Task: estimate the Ziman's formula (on r2SCAN's electron-phonon coupling, with PBEsol's spin-orbit correction) result for Sc3IrAl3Ge2 [P-62m] (spin-orbit: if heavy).
Answer: rise of the phonon-limited resistivity with temperature at 300 K in r2SCAN, with any correction for spin-orbit coupling 0.380 % per K

Q: What does Ziman's formula (on r2SCAN's electron-phonon coupling, with PBEsol's spin-orbit correction) give for ScTaC2 [R-3m]?
A: The rise of the phonon-limited resistivity with temperature at 300 K in r2SCAN, with any correction for spin-orbit coupling is 0.474 % per K.

Q: What does Ziman's formula (on r2SCAN's electron-phonon coupling, with PBEsol's spin-orbit correction) give for tetragonal Hf2Si [I4/mcm, no. 140]?
A: The rise of the phonon-limited resistivity with temperature at 300 K in r2SCAN, with any correction for spin-orbit coupling is 0.367 % per K.